Computed values

| formula | symmetry | theory | result |
|---|---|---|---|
| tetragonal Ga<sub>4</sub>CuRh<sub>3</sub>La<sub>2</sub> | P-4m2, tetragonal | r²SCAN | energy above hull 53 meV/atom; cohesive energy 4.69 eV/atom; states at Fermi level 0.67 per eV per atom; unenhanced Sommerfeld coefficient 15.7 mJ/(mol K²); density 8.22 g/cm³ |
| orthorhombic GaK | Pnma, orthorhombic | r²SCAN | energy above hull 74 meV/atom; cohesive energy 1.96 eV/atom; states at Fermi level 0.27 per eV per atom; unenhanced Sommerfeld coefficient 1.26 mJ/(mol K²); density 2.52 g/cm³ |
| tetragonal La<sub>4</sub>Ba | I4/mmm, tetragonal | r²SCAN | energy above hull 43 meV/atom; cohesive energy 3.51 eV/atom; states at Fermi level 1.07 per eV per atom; unenhanced Sommerfeld coefficient 12.55 mJ/(mol K²); density 5.37 g/cm³ |
| Cu6Au3Zn | P21/m | r²SCAN | energy above hull 24 meV/atom; cohesive energy 3.57 eV/atom; states at Fermi level 0.28 per eV per atom; unenhanced Sommerfeld coefficient 6.5 mJ/(mol K²); density 12.71 g/cm³; formation energy with spin-orbit coupling -0.066 eV/atom |
| rhombohedral ZnPd<sub>2</sub>Sc<sub>4</sub> | R-3m, rhombohedral | r²SCAN | energy above hull 83 meV/atom; cohesive energy 4.26 eV/atom; states at Fermi level 0.61 per eV per atom; unenhanced Sommerfeld coefficient 10.08 mJ/(mol K²); density 5.47 g/cm³ |
| orthorhombic TaHfGe | Pnma, orthorhombic | r²SCAN | energy above hull 0.0 meV/atom; cohesive energy 6.71 eV/atom; states at Fermi level 0.44 per eV per atom; unenhanced Sommerfeld coefficient 3.09 mJ/(mol K²); density 13.23 g/cm³; formation energy with spin-orbit coupling -0.644 eV/atom |
| tetragonal Mg<sub>3</sub>Sc<sub>2</sub> | P4/mmm, tetragonal | r²SCAN | energy above hull 1 meV/atom; cohesive energy 2.67 eV/atom; states at Fermi level 0.63 per eV per atom; unenhanced Sommerfeld coefficient 7.40 mJ/(mol K²); density 2.34 g/cm³ |
| BaHfCuAs3 | Cmcm | r²SCAN | energy above hull 20 meV/atom; cohesive energy 4.36 eV/atom; states at Fermi level 0.17 per eV per atom; unenhanced Sommerfeld coefficient 2.46 mJ/(mol K²); density 6.95 g/cm³; formation energy with spin-orbit coupling -0.877 eV/atom |
| tetragonal Ga<sub>4</sub>In<sub>3</sub>AuBa<sub>2</sub> | P-4m2, tetragonal | r²SCAN | energy above hull 62 meV/atom; cohesive energy 3.11 eV/atom; states at Fermi level 0.33 per eV per atom; unenhanced Sommerfeld coefficient 7.9 mJ/(mol K²); density 7.18 g/cm³; formation energy with spin-orbit coupling -0.507 eV/atom |
| orthorhombic Zn<sub>2</sub>CuNi | Cmmm, orthorhombic | r²SCAN | energy above hull 12 meV/atom; cohesive energy 3.04 eV/atom; states at Fermi level 0.42 per eV per atom; unenhanced Sommerfeld coefficient 3.92 mJ/(mol K²); density 8.76 g/cm³ |
| orthorhombic Cr<sub>3</sub>CP | Cmcm, orthorhombic | r²SCAN | energy above hull 9 meV/atom; cohesive energy 4.53 eV/atom; states at Fermi level 0.23 per eV per atom; unenhanced Sommerfeld coefficient 2.75 mJ/(mol K²); density 5.86 g/cm³ |
| orthorhombic In<sub>5</sub>Ag<sub>2</sub>Sr | Immm, orthorhombic | r²SCAN | energy above hull 21 meV/atom; cohesive energy 2.71 eV/atom; states at Fermi level 0.31 per eV per atom; unenhanced Sommerfeld coefficient 5.92 mJ/(mol K²); density 7.24 g/cm³ |
| TmCo6Ge6 | No. 191 | r²SCAN | energy above hull 62 meV/atom; states at Fermi level 0.23 per eV per atom; unenhanced Sommerfeld coefficient 7.2 mJ/(mol K²); density 9.29 g/cm³; net moment without 4f moments 0.00 μB per formula unit |
| hexagonal Al<sub>3</sub>Pd<sub>2</sub>Eu | P6/mmm, hexagonal | r²SCAN | energy above hull 0.0 meV/atom; cohesive energy 4.33 eV/atom; states at Fermi level 0.73 per eV per atom; unenhanced Sommerfeld coefficient 10.38 mJ/(mol K²); density 6.75 g/cm³ |
| tetragonal Ni<sub>5</sub>GeTe<sub>2</sub> | I4/mmm, tetragonal | r²SCAN+rVV10 | energy above hull 0.0 meV/atom; cohesive energy 4.46 eV/atom; states at Fermi level 0.49 per eV per atom; unenhanced Sommerfeld coefficient 9.20 mJ/(mol K²); density 8.10 g/cm³; formation energy with spin-orbit coupling -0.251 eV/atom |
| rhombohedral GaIn<sub>2</sub>Ag<sub>4</sub>Ca | R-3m, rhombohedral | r²SCAN | energy above hull 136 meV/atom; cohesive energy 2.77 eV/atom; states at Fermi level 0.36 per eV per atom; unenhanced Sommerfeld coefficient 6.72 mJ/(mol K²); density 7.64 g/cm³ |
| tetragonal Al<sub>2</sub>GaAuCa | I4mm, tetragonal | r²SCAN | energy above hull 0.0 meV/atom; cohesive energy 3.72 eV/atom; states at Fermi level 0.31 per eV per atom; unenhanced Sommerfeld coefficient 3.70 mJ/(mol K²); density 6.09 g/cm³; formation energy with spin-orbit coupling -0.633 eV/atom |
| tetragonal PdNiSc<sub>2</sub> | P4/mmm, tetragonal | r²SCAN | energy above hull 20 meV/atom; cohesive energy 4.87 eV/atom; states at Fermi level 0.63 per eV per atom; unenhanced Sommerfeld coefficient 5.92 mJ/(mol K²); density 6.30 g/cm³ |
| monoclinic Sn<sub>4</sub>Au<sub>2</sub>Ba<sub>3</sub> | C2/m, monoclinic | r²SCAN | energy above hull 4 meV/atom; cohesive energy 3.66 eV/atom; states at Fermi level 0.51 per eV per atom; unenhanced Sommerfeld coefficient 10.80 mJ/(mol K²); density 7.08 g/cm³; formation energy with spin-orbit coupling -0.780 eV/atom |
| tetragonal Bi<sub>4</sub>CdBa<sub>2</sub>Li<sub>3</sub> | P-4m2, tetragonal | r²SCAN+rVV10 | energy above hull 0.0 meV/atom; cohesive energy 2.90 eV/atom; states at Fermi level 0.08 per eV per atom; unenhanced Sommerfeld coefficient 1.9 mJ/(mol K²); density 7.25 g/cm³; formation energy with spin-orbit coupling -0.802 eV/atom |
| tetragonal Zn<sub>2</sub>Au<sub>2</sub>Ca | I4/mmm, tetragonal | r²SCAN | energy above hull 0.0 meV/atom; cohesive energy 2.92 eV/atom; states at Fermi level 0.39 per eV per atom; unenhanced Sommerfeld coefficient 4.60 mJ/(mol K²); density 9.43 g/cm³; formation energy with spin-orbit coupling -0.563 eV/atom |
| La3Cu9Ga2 | Immm | r²SCAN | energy above hull 70 meV/atom; cohesive energy 3.97 eV/atom; states at Fermi level 0.51 per eV per atom; unenhanced Sommerfeld coefficient 16.9 mJ/(mol K²); density 7.71 g/cm³ |
| tetragonal Al<sub>6</sub>La | P4/nbm, tetragonal | r²SCAN | energy above hull 70 meV/atom; cohesive energy 3.85 eV/atom; states at Fermi level 0.17 per eV per atom; unenhanced Sommerfeld coefficient 2.73 mJ/(mol K²); density 3.47 g/cm³ |
| Y3Ag3In8 | Immm | r²SCAN | energy above hull 52 meV/atom; cohesive energy 3.25 eV/atom; states at Fermi level 0.35 per eV per atom; unenhanced Sommerfeld coefficient 11.6 mJ/(mol K²); density 7.63 g/cm³ |
| monoclinic ordered Sc<sub>3</sub>PTe<sub>0.5</sub>Se<sub>1.5</sub> | C2/m, monoclinic | r²SCAN | energy above hull 39 meV/atom; cohesive energy 5.14 eV/atom; states at Fermi level 0.35 per eV per atom; unenhanced Sommerfeld coefficient 4.92 mJ/(mol K²); density 4.64 g/cm³; formation energy with spin-orbit coupling -1.736 eV/atom |
| La3Sc2S7 | C2/m | r²SCAN | energy above hull 39 meV/atom; cohesive energy 5.75 eV/atom; states at Fermi level 0.14 per eV per atom; unenhanced Sommerfeld coefficient 3.8 mJ/(mol K²); density 4.31 g/cm³ |
| tetragonal Ga<sub>5</sub>Sc<sub>4</sub>Ca | P4/mmm, tetragonal | r²SCAN | energy above hull 56 meV/atom; cohesive energy 3.84 eV/atom; states at Fermi level 0.52 per eV per atom; unenhanced Sommerfeld coefficient 12.2 mJ/(mol K²); density 4.81 g/cm³ |
| Hf6NiSi2 | P-62m | r²SCAN | energy above hull 68 meV/atom; cohesive energy 6.37 eV/atom; states at Fermi level 0.70 per eV per atom; unenhanced Sommerfeld coefficient 14.76 mJ/(mol K²); density 11.81 g/cm³; formation energy with spin-orbit coupling -0.575 eV/atom |
| cubic MoEuRa<sub>2</sub>O<sub>6</sub> | Fm-3m, cubic | r²SCAN | energy above hull 0.0 meV/atom; cohesive energy 5.65 eV/atom; states at Fermi level 0.31 per eV per atom; unenhanced Sommerfeld coefficient 7.2 mJ/(mol K²); density 8.31 g/cm³; formation energy with spin-orbit coupling -2.870 eV/atom |
| Mg2Rh5Si2Sb | P4/mbm | r²SCAN | energy above hull 37 meV/atom; cohesive energy 4.97 eV/atom; states at Fermi level 0.26 per eV per atom; unenhanced Sommerfeld coefficient 6.2 mJ/(mol K²); density 8.04 g/cm³; formation energy with spin-orbit coupling -0.719 eV/atom |
| monoclinic RuNiSb<sub>4</sub> | P2/m, monoclinic | r²SCAN | energy above hull 34 meV/atom; cohesive energy 3.73 eV/atom; states at Fermi level 0.21 per eV per atom; unenhanced Sommerfeld coefficient 2.94 mJ/(mol K²); density 8.35 g/cm³; formation energy with spin-orbit coupling -0.209 eV/atom |
| tetragonal Au<sub>2</sub>SrSi<sub>2</sub> | I4/mmm, tetragonal | r²SCAN | energy above hull 108 meV/atom; cohesive energy 4.02 eV/atom; states at Fermi level 0.41 per eV per atom; unenhanced Sommerfeld coefficient 4.85 mJ/(mol K²); density 8.65 g/cm³; formation energy with spin-orbit coupling -0.454 eV/atom |